{"formula": "La2Pt5Zn3", "sg": "Ibam", "xc": "DFT (r2SCAN)", "states at Fermi level with spin-orbit coupling [per eV per atom]": 0.29, "cohesive energy with spin-orbit coupling [eV/atom]": 4.65}